Q: What does DFT-r2SCAN give for CH in No. 164?
A: The magnetic moment is 0.00 μB/atom.

Q: What does r2SCAN+rVV10 give for C4H14F4N2O2V in No. 2?
A: The average N Bader charge is -1.14 e, the average H Bader charge is 0.30 e, the average V Bader charge is 2.23 e, the average C Bader charge is 0.27 e, the average O Bader charge is -1.10 e and the average F Bader charge is -0.76 e.